First-principles data

Within r2SCAN, Sr2CdZn3O6 in P1 is found to have a volume per atom of 15 Å³ per atom.
Within PBE+D3(BJ), a 2D sheet of tolbachite (copper dichloride) (1 layer) is found to have a cleavage energy of 0.2 J/m².